DFT results

[DFT (LDA)] Ga5Al3P6As2 (Cm), C substituting for P (site 4 of 6), 1 in 12 (remark: doubtful: it includes the strain energy of another functional's geometry): substitution energy = 2.94 eV
[OFR2] skippenite (Bi2Se2Te) (R-3m), aluminum dopant on a bismuth site, 1 in every 14 substituted (remark: doubtful: it includes the strain energy of another functional's geometry): substitution energy = -0.57 eV
[DFT-PBEsol] wurtzite-stannite Ag2HgSnSe4, point defect Cd(Hg), sublattice concentration 1/4: substitution energy = -0.70 eV
[DFT-r2SCAN] hexagonal K2Mo3As3 (P-6m2), point defect P(As) (site 1 of 2), sublattice concentration 1/12: substitution energy = -0.12 eV
[rVV10] 1T-HfS2 (P-3m1), Ir substituting for Hf, 1 in 9: substitution energy = 4.77 eV
[DFT-HSE06] orthorhombic Mg2CdZn2O5 (Imm2), point defect Hg(Zn) (site 1 of 2), sublattice concentration 1/10: substitution energy = 2.89 eV
[DFT-r2SCAN] A15 Nb3Rh, point defect Cu(Rh), sublattice concentration 1/8: substitution energy = 1.54 eV
[DFT-HSE06] hexagonal Ni6AuIn4Bi (P-6m2), point defect Pb(In) (site 2 of 3), sublattice concentration 1/12: substitution energy = 0.35 eV